Computed values

Calculations on Ba3Nb2O7 [I4/mmm] with HSE06 yield a calculated band gap of 0.0 eV.

With HSE06, we obtain for Na6HCl5 [C2/m] a calculated band gap of 5.9 eV.